Computed values

## Ba(BF4)F [Pmn21]
r²SCAN results
formation energy: -3.65 eV/atom

## MgHfZrZn [P4mm]
r²SCAN results
formation energy: -0.10 eV/atom

## BaSi0.125Ge0.875O3 [P2_12_12_1], random solid solution
r²SCAN results
formation energy: -2.58 eV/atom

## Y3Pd2Ga7 [Cmmm]
r²SCAN results
formation energy: -0.74 eV/atom

## Sc4PS2 [Cmcm]
r²SCAN results
formation energy: -1.69 eV/atom

## Be2SiSe4 [I-4]
r²SCAN+rVV10 results
formation energy: -0.71 eV/atom

## KFeInF6 [C2/c]
r²SCAN+U results
formation energy: -2.79 eV/atom

## VSnPtS6 [Cm]
HSE06+D3(BJ) results
remark: doubtful: it includes the strain energy of another functional's geometry
formation energy: -0.66 eV/atom

## RbKCdH4 [Cmcm]
r²SCAN results
formation energy: -0.22 eV/atom

## Sc6AgGa3 [P21/m]
r²SCAN results
formation energy: -0.45 eV/atom

## SrCoO2 [Pca21]
r²SCAN results
formation energy: -2.02 eV/atom

## zinc metagermanate ilmenite
r²SCAN+rVV10 results
formation energy: -1.82 eV/atom

## Sc2Ir5GeB2 [P4/mbm]
r²SCAN results
formation energy: -0.84 eV/atom

## Li3Ni2RuO6 [C2]
r²SCAN+U results
formation energy: -1.66 eV/atom

## Cu3VSeS3 [R3m]
AM05 results
formation energy: -0.55 eV/atom

## CaYMgIn [F-43m]
r²SCAN results
formation energy: -0.38 eV/atom